rhombohedral Ca2LaTaO6 (R-3)
functional: optB88-vdW
volume of the unit cell (hexagonal axes): 436.9 Å³
number of formula units Z: 3

hexagonal BaSb (P63/mmc)
functional: revPBE0
unit cell volume (Z = 2): 172.6 Å³
volume per atom: 43.15 Å³

monoclinic Hg8S6TeSe (Cm)
functional: PET-MAD-S 1.6 (machine-learned potential)
unit cell volume: 885.1 Å³
number of formula units Z: 2
volume per atom: 27.66 Å³

cubic Co2FeAl (Fm-3m)
functional: EAM (force field)
volume of the conventional unit cell (16 atoms): 194.5 Å³
volume per atom: 12.15 Å³

orthorhombic AgScInAl (Pmmm)
functional: SCAN+rVV10
volume of the unit cell (Z = 1): 75.77 Å³
volume per atom: 18.94 Å³

trigonal PoS2 (P-3m1)
functional: r2SCAN+D4
unit cell volume: 79.32 Å³
number of atoms in the cell: 3

tetragonal Ba3In2Zn (P4/mmm)
functional: HISS+SOC
unit cell volume (6 atoms): 226.9 Å³
volume per atom: 37.82 Å³

MoCl2 (Cmce)
functional: r2SCAN+U+rVV10
unit cell volume: 1774 Å³
number of atoms in the cell: 72

orthorhombic ScAl3N4 (Amm2)
functional: MACE-MPA-0 (machine-learned potential)
unit-cell volume (16 atoms): 186.1 Å³

tetragonal KLi2VO4 (I-42m)
functional: HSE06
cell volume V (16 atoms): 201.0 Å³

tetragonal La5Ag4Cu (P4/mmm)
functional: PBEsol
unit cell volume (Z = 1): 257.1 Å³

orthorhombic AlGa2P2As (Imm2)
functional: LDA
volume of the unit cell: 249.0 Å³
number of atoms in the cell: 12

cubic LiK2AlCl6 (Fm-3m)
functional: LDA
unit-cell volume (Z = 4): 850.5 Å³

RbNaZn2P2 (P-3m1)
functional: SevenNet-0 (machine-learned potential)
unit cell volume: 143.2 Å³
number of formula units Z: 1

bcc Co
functional: LDA
unit-cell volume: 20.58 Å³
number of atoms in the cell: 2
volume per atom: 10.29 Å³

orthorhombic Zn4HgTe5 (Imm2)
functional: LDA
unit-cell volume: 570.7 Å³
number of formula units Z: 2
volume per atom: 28.53 Å³

TaReTe4 (P-6m2)
functional: optB88-vdW
volume of the unit cell (6 atoms): 167.7 Å³

hexagonal TiVInC (P-6m2)
functional: PBEsol
unit-cell volume: 110.4 Å³
number of formula units Z: 2
volume per atom: 13.80 Å³

rhombohedral Th3AsN3 (R-3)
functional: r2SCAN
conventional cell volume (hexagonal axes, 42 atoms): 915.2 Å³

monoclinic Mg3Y2Co2 (C2/m)
functional: MACE-MPA-0 (machine-learned potential)
unit cell volume: 293.6 Å³
number of atoms in the cell: 14
volume per atom: 20.97 Å³

cubic V6SnAs (Pm-3)
functional: r2SCAN
cell volume V (8 atoms): 112.2 Å³

Ca2AgBiSe4 (P2/m)
functional: PET-MAD-S 1.6 (machine-learned potential)
cell volume (8 atoms): 206.9 Å³
volume per atom: 25.86 Å³

monoclinic LiMg2GeP3 (Cc)
functional: r2SCAN
unit cell volume (Z = 4): 576.5 Å³
volume per atom: 20.59 Å³

trigonal Mg3S2Te (P-3m1)
functional: HSE06
unit-cell volume (Z = 2): 241.9 Å³

L12 Pt3Ni (Pm-3m)
functional: PBE
cell volume V (Z = 1): 58.34 Å³

monoclinic La3Sc3As2S (Cm)
functional: r2SCAN+rVV10
volume of the unit cell (18 atoms): 459.2 Å³
volume per atom: 25.51 Å³

monoclinic Bi2ZnFeTe5 (P2/c)
functional: r2SCAN+rVV10
unit-cell volume (36 atoms): 1143 Å³

orthorhombic TaAu (Pmma)
functional: PBEsol
cell volume V (Z = 2): 67.70 Å³

Er2Ti2O7 pyrochlore
functional: r2SCAN+U
unit-cell volume (Z = 8): 1011 Å³

URe2 (P63/mmc)
functional: r2SCAN
cell volume V: 214.6 Å³
number of atoms in the cell: 12
volume per atom: 17.89 Å³

Cs3KAu2AsP (Pm)
functional: PBEsol
unit cell volume: 263.5 Å³
number of formula units Z: 1
volume per atom: 32.93 Å³

trigonal Na2MgMn2P2F2 (P-3m1)
functional: r2SCAN
unit-cell volume: 153.6 Å³
number of atoms in the cell: 9